DFT results

WTeO6 (P21/c) was studied in r2SCAN+rVV10, where its volume equals 12.0 Å³ per atom. Within r2SCAN+rVV10, Pb3SbCl3 (P2_1/m) is found to have a formation energy of -0.90 eV per atom.